{"formula": "In3GaN4", "sg": "Pm, #6", "xc": "r2SCAN meta-GGA", "volume of the unit cell [Å³]": 116.1, "number of formula units Z": 1}